First-principles data

orthorhombic Ni4B3, 3 GPa by r²SCAN => longest Ni–X distance (X = first-shell neighbor) 2.598 Å, ΔV/V -1.051 %